Calculated properties

When kieserite-type ZnH2SeO5 is calculated with DFT (PBE), the cell volume (36 atoms) is 407.7 Å³.

When bixbyite-type Zr2ON2 (space group Ibca, #73) is calculated with DFT (r2SCAN), the conventional cell volume is 1042 Å³ and the number of atoms in the cell is 80.

We ran DFT (PBE) on PbTiO3 (lead titanate) (space group R3m, #160) and found that its conventional cell volume (hexagonal axes, Z = 3) is 194.2 Å³.

When HfZr2MoO8 (space group P-4m2, #115) is calculated with SevenNet-0 (machine-learned potential), the conventional cell volume (12 atoms) is 134.8 Å³.

We ran vdW-DF-cx on NdRuBr (space group C2/m, #12) and found that its unit cell volume (Z = 4) is 329.2 Å³.

We ran BEEF-vdW on MgAlAsSe (space group R3m) and found that its unit cell volume (hexagonal axes, 12 atoms) is 303.9 Å³.

We ran DFT (PBEsol) on CuAu-type InGaP2 and found that its unit cell volume is 90.53 Å³ and its number of formula units Z is 1.

We ran r2SCAN+rVV10 on Ba3CeSe7 (space group Imm2, #44) and found that its conventional cell volume is 680.9 Å³ and its number of formula units Z is 2.

When Pt8GeSi7 (space group Pm) is calculated with SevenNet-0 (machine-learned potential), the cell volume (16 atoms) is 250.8 Å³.

When Sr2MnAlAsO3 (space group P4/nmm, #129) is calculated with DFT (r2SCAN), the unit cell volume (Z = 2) is 242.9 Å³.

We ran PBE+D3(BJ) on InB5N6 (space group P-62m, #189) and found that its cell volume (12 atoms) is 120.6 Å³ and its volume per atom is 10.05 Å³.

When Ba2AuScO4 (space group P4/mmm) is calculated with DFT (r2SCAN), the unit-cell volume is 141.9 Å³ and the number of atoms in the cell is 8.

When C16H11NO2 (space group P-1, #2) is calculated with r2SCAN+rVV10, the volume of the conventional unit cell (Z = 2) is 559.8 Å³.

We ran DFT (r2SCAN) on Cd2Hg2ZnS5 (space group I-4m2, #119) and found that its unit cell volume is 487.0 Å³ and its number of formula units Z is 2.

When CaBi2S4 (space group R-3m, #166) is calculated with r2SCAN+D3(BJ), the volume of the unit cell (hexagonal axes, 21 atoms) is 530.9 Å³.

We ran DFT (r2SCAN) on SnSi5 (space group P-3m1, #164) and found that its conventional cell volume is 264.5 Å³ and its number of formula units Z is 2.

When Th4Ru7As6 (space group Im-3m) is calculated with DFT (PBEsol), the cell volume V is 599.4 Å³, the number of atoms in the cell is 34 and the volume per atom is 17.63 Å³.

We ran DFT (r2SCAN) on Ba4Hf2Nb4O13 (space group I4/mmm, #139) and found that its unit-cell volume is 669.3 Å³ and its number of formula units Z is 2.

We ran DFT (PBEsol) on CsRbHOF (space group Cm) and found that its cell volume is 225.7 Å³ and its number of formula units Z is 2.

When Ba2PtAuAs2 (space group P-6m2, #187) is calculated with DFT (r2SCAN), the cell volume V is 160.8 Å³ and the number of atoms in the cell is 6.

We ran DFT (r2SCAN) on Ti9In3C2 (space group P-3m1, #164) and found that its unit cell volume (Z = 1) is 225.4 Å³.

We ran hybrid DFT (HSE06) on Cd3Se2Te (space group P3m1, #156) and found that its volume of the unit cell (Z = 2) is 372.6 Å³.

We ran DFT (r2SCAN) on ScAsO4 (scandium arsenate) (space group I41/a, #88) and found that its cell volume is 247.7 Å³, its number of formula units Z is 4 and its volume per atom is 10.32 Å³.

We ran DFT (r2SCAN) on Nb7C2 (space group P-1) and found that its unit-cell volume is 558.7 Å³ and its number of atoms in the cell is 36.

When ZrGeSi2O8 (space group P3m1, #156) is calculated with DFT (r2SCAN), the unit cell volume is 248.2 Å³, the number of atoms in the cell is 12 and the volume per atom is 20.68 Å³.

When Cu6Au (space group R-3m) is calculated with DFT (r2SCAN), the unit cell volume (hexagonal axes, Z = 3) is 261.2 Å³.

We ran DFT (r2SCAN) on BiAsO3 (space group P41, #76) and found that its conventional cell volume is 293.8 Å³ and its number of atoms in the cell is 20.

When ZrTiSnS6 (space group R3, #146) is calculated with rVV10, the cell volume (hexagonal axes, Z = 3) is 603.1 Å³.

We ran DFT (PBEsol) on InGaSc2O6 (space group Cm, #8) and found that its unit cell volume (20 atoms) is 236.5 Å³.

When Co3SiH (space group Pm-3m, #221) is calculated with DFT (r2SCAN), the unit cell volume is 42.85 Å³ and the number of atoms in the cell is 5.

When CaCdC2O6 (space group R-3, #148) is calculated with MACE-MPA-0 (machine-learned potential), the unit cell volume (hexagonal axes, Z = 3) is 370.8 Å³.

We ran DFT (r2SCAN) on ErNi4B (space group P6/mmm, #191) and found that its unit cell volume (12 atoms) is 143.2 Å³.